Crystal; Symmetry; Theory; Result
ScAl4As5; No. 82; AM05; "volume of the unit cell 479.9 Å³; number of formula units Z 2"
B2 RuGa; Pm-3m; r²SCAN+rVV10; "unit cell volume 26.72 Å³; number of atoms in the cell 2; volume per atom 13.36 Å³"
Ti4InSiN2; No. 187; PET-OMat-S (machine-learned potential); volume of the unit cell (8 atoms) 107.9 Å³
EuIr2Si2; No. 139; PBE0; "volume of the unit cell 172.5 Å³; number of formula units Z 2"
GeAs; C2/c; DFT-r2SCAN; "unit-cell volume 3865 Å³; number of formula units Z 72"
Ag3NbO4; No. 2; DFT-r2SCAN; conventional cell volume (Z = 4) 460.8 Å³
scheelite SrWO4; No. 88; r²SCAN+U; "cell volume V 352.1 Å³; number of atoms in the cell 24"
RbPuOsO6; Imma; DFT-r2SCAN; "volume of the conventional unit cell 591.8 Å³; number of atoms in the cell 36"
Pb2HfTiO6; R3m; DFT-PBEsol; conventional cell volume (hexagonal axes, 30 atoms) 395.3 Å³
Hg3HfSe2Br6; No. 14; PET-OMAD-S (machine-learned potential); "volume of the unit cell (24 atoms) 709.0 Å³; volume per atom 29.54 Å³"
BN; No. 187; DFT (LDA); volume of the unit cell (4 atoms) 34.20 Å³
Ni2In2SnSb; P-4m2; DFT-PBEsol; "conventional cell volume (6 atoms) 117.7 Å³; volume per atom 19.62 Å³"
TaWV2Ge2; No. 99; DFT-HSE06; "volume of the conventional unit cell (6 atoms) 88.24 Å³; volume per atom 14.71 Å³"
CuPdAu7; No. 149; PET-OMat-S (machine-learned potential); unit cell volume (9 atoms) 153.3 Å³
Zr2Ni2GaSb; No. 122; MACE-MPA-0 (machine-learned potential); unit cell volume (24 atoms) 438.6 Å³
W12Pt2AgAl; P2/m; DFT-PBE; conventional cell volume (16 atoms) 255.7 Å³
LiCa2LaSeS3; No. 62; DFT-r2SCAN; unit cell volume (Z = 4) 776.3 Å³
Na2Se; No. 164; HSE03; "unit cell volume 94.70 Å³; number of atoms in the cell 3"
Ti12PtSn3; No. 47; DFT-r2SCAN; "cell volume V (Z = 1) 278.7 Å³; volume per atom 17.42 Å³"
SrBr2·H2O; No. 62; DFT-r2SCAN; "volume of the unit cell 456.0 Å³; number of formula units Z 4; volume per atom 19.00 Å³"
NiAs-type AlP; P63/mmc; DFT-r2SCAN; unit cell volume (Z = 2) 63.96 Å³
Sc4CuRuAg4; No. 65; DFT-HSE06; "cell volume V 360.6 Å³; number of atoms in the cell 20; volume per atom 18.03 Å³"
La2RuAlO6; No. 123; CHGNet 0.3.0 (machine-learned potential); conventional cell volume (Z = 1) 119.2 Å³
TlTaBr3Cl3; No. 160; r²SCAN+rVV10; "cell volume V (hexagonal axes, Z = 3) 766.8 Å³; volume per atom 31.95 Å³"
MoGeSi; Fdd2; DFT-PBEsol; "unit cell volume 337.0 Å³; number of formula units Z 8; volume per atom 14.04 Å³"
Cd4BeTe5; I-4; r²SCAN+rVV10; "volume of the conventional unit cell (Z = 2) 633.2 Å³; volume per atom 31.66 Å³"
Hf4Se; No. 221; DFT-r2SCAN; "unit cell volume 117.4 Å³; number of formula units Z 1"
Na4Al2Sc2Te5Se3; Cm; DFT-PBEsol; cell volume (32 atoms) 815.1 Å³
LuScSi2; Amm2; r²SCAN+D3(BJ); "cell volume V 149.3 Å³; number of formula units Z 2"
Zn2SSe; No. 36; DFT-PBEsol; "unit cell volume 332.4 Å³; number of formula units Z 4; volume per atom 20.78 Å³"
Hf2Zr3NiBi3; No. 193; DFT-r2SCAN; volume of the unit cell (18 atoms) 387.9 Å³
Sb4As2TeSe3; No. 8; r²SCAN+D3(BJ); "cell volume V (20 atoms) 550.3 Å³; volume per atom 27.52 Å³"